At the DFT (PBEsol) level, TaFe2Pt [P4/mmm, no. 123] shows a D(E) averaged from about 0.4 eV below to about 0.4 eV above EF of 0.890 states/eV per atom, a spin polarization around the Fermi energy of -49.42 %, a maximum spin magnetic moment on a single atom of 1.594 μ_B, a MAE per atom (> 0 for easy axis) of 0.650 meV per atom, an E_MCA/V (easy axis positive) of 7.864 MJ/m³ and a M_orb for the most magnetic atomic species of 0.045 μ_B.
According to DFT (PBEsol), phosphorus incorporated on the oxygen sublattice (site 1 of 4) in Bi2Fe4O9 [Pbam, no. 55] (1 in every 18 substituted) (remark: not the ground state) has a D(E) averaged from about 0.4 eV below to about 0.4 eV above EF of 0.597 states/eV per atom, a spin polarization around the Fermi energy of -57.06 %, a M_tot per cell of 19 μ_B and a maximum spin magnetic moment on a single atom of 3.434 μ_B.
According to DFT (LDA), ZrSi5C4Ge2 [P3m1, no. 156] has a D(E) averaged from about 0.4 eV below to about 0.4 eV above EF of 0.264 states/eV per atom.
According to DFT (PBEsol), cadmium incorporated on the gold sublattice in TiAu2 [I4/mmm, no. 139] (1 in every 18 substituted) has a D(E) averaged from about 0.4 eV below to about 0.4 eV above EF of 0.733 states/eV per atom, a spin polarization around the Fermi energy of 23.94 %, a M_tot per cell of 3.465 μ_B and a maximum spin magnetic moment on a single atom of 0.345 μ_B.